Simulation summary

When Sr3Mg4Si4 (space group Immm, #71) is calculated with OFR2, the unit cell volume is 511.9 Å³ and the number of formula units Z is 2.

When CdHg3Zn2Se6 (space group P3m1, #156) is calculated with GGA-PBEsol, the unit cell volume is 317.7 Å³, the number of formula units Z is 1 and the volume per atom is 26.48 Å³.

When alpha-cristobalite silica (space group P41212, #92) is calculated with rigid-ion Morse (force field), the unit cell volume is 159.4 Å³ and the number of formula units Z is 4.

We ran vdW-DF3-opt1 on Nb3Ta2Mo2 (space group R-3m, #166) and found that its unit cell volume (hexagonal axes) is 354.9 Å³ and its number of atoms in the cell is 21.

When Ca7TeBr12 (space group R-3, #148) is calculated with r2SCAN+rVV10, the unit cell volume (hexagonal axes, 60 atoms) is 2028 Å³.

When LiCa4P3N6 (space group Im-3m, #229) is calculated with GGA-PBEsol, the unit cell volume (28 atoms) is 401.9 Å³ and the volume per atom is 14.35 Å³.

We ran GGA-PBEsol on FeMn4 (space group I4/m, #87) and found that its unit cell volume is 105.6 Å³ and its number of atoms in the cell is 10.

When CuAu-ordered copper indium telluride (space group P-4m2, #115) is calculated with r2SCAN+rVV10, the unit cell volume is 119.4 Å³ and the number of formula units Z is 1.

We ran GGA-PBEsol on γ-TiCu (space group P4/nmm, #129) and found that its unit cell volume is 55.30 Å³ and its number of atoms in the cell is 4.

We ran GGA-PBEsol on MgZr63 (space group Im-3m, #229) and found that its unit cell volume is 2828 Å³ and its number of atoms in the cell is 128.

When tantalum ditelluride (space group C2/m, #12) is calculated with rev-vdW-DF2, the unit cell volume (Z = 4) is 316.3 Å³.

When LaClAt2 (space group R3m, #160) is calculated with vdW-DF2, the unit cell volume (hexagonal axes, 12 atoms) is 522.7 Å³.

We ran LDA on AuCu (space group Pm-3m, #221) and found that its unit cell volume (2 atoms) is 27.89 Å³.

We ran r²SCAN on La2NiZn (space group Amm2, #38) and found that its unit cell volume is 204.5 Å³ and its number of formula units Z is 2.

When CdMg3S4 (space group R-3m, #166) is calculated with HSE, the unit cell volume (hexagonal axes, 24 atoms) is 437.8 Å³.

When In5As3P2 (space group Imm2, #44) is calculated with r2SCAN+rVV10, the unit cell volume is 540.4 Å³ and the number of formula units Z is 2.

When SrLaCu4 (space group P6/mmm, #191) is calculated with r²SCAN, the unit cell volume is 128.8 Å³, the number of formula units Z is 1 and the volume per atom is 21.46 Å³.

When ZnCdSn2O6 (space group R3, #146) is calculated with HSE, the unit cell volume (hexagonal axes) is 354.7 Å³ and the number of atoms in the cell is 30.

When Ba2Au3In5 (space group Ibam, #72) is calculated with r²SCAN, the unit cell volume (Z = 4) is 1083 Å³.

When Ag2Al5 (space group C2/m, #12) is calculated with GGA-PBEsol, the unit cell volume (14 atoms) is 227.3 Å³ and the volume per atom is 16.23 Å³.

When In2Al5As4P3 (space group R3m, #160) is calculated with LDA, the unit cell volume (hexagonal axes, 42 atoms) is 953.6 Å³.

When BaIrPb (space group P4/nmm, #129) is calculated with GGA-PBEsol, the unit cell volume is 170.5 Å³ and the number of formula units Z is 2.

We ran r2SCAN+rVV10 on AgSbTe3 (space group P-1) and found that its unit cell volume (Z = 2) is 294.5 Å³ and its volume per atom is 29.45 Å³.

When L12 ScPd3 (space group Pm-3m, #221) is calculated with PET-OMAD-S (machine-learned potential), the unit cell volume (4 atoms) is 61.46 Å³.

We ran r²SCAN on Ca5LaCu16Al7 (space group Cm, #8) and found that its unit cell volume is 988.9 Å³ and its number of atoms in the cell is 58.

We ran GGA-PBEsol on Nb2TiMoS8 (space group Cm) and found that its unit cell volume (24 atoms) is 503.2 Å³ and its volume per atom is 20.97 Å³.

When RbLaSe2 (space group R-3m, #166) is calculated with r²SCAN, the unit cell volume (hexagonal axes) is 412.1 Å³ and the number of atoms in the cell is 12.

When BaGeN2 (space group Cmce, #64) is calculated with r2SCAN+rVV10, the unit cell volume is 523.8 Å³ and the number of formula units Z is 8.

We ran r²SCAN on yttrium disilicide (space group Fm-3m, #225) and found that its unit cell volume is 287.9 Å³ and its number of formula units Z is 4.

When cubic cesium tin chloride (space group Pm-3m, #221) is calculated with optB88-vdW, the unit cell volume is 176.8 Å³ and the number of formula units Z is 1.

We ran r2SCAN+D3(BJ) on MoRu3 (space group P63/mmc, #194) and found that its unit cell volume is 110.5 Å³, its number of formula units Z is 2 and its volume per atom is 13.81 Å³.

When YAl3N4 (space group I4/mmm, #139) is calculated with MACE-MPA-0+D3(BJ) (machine-learned potential), the unit cell volume is 163.8 Å³ and the number of formula units Z is 2.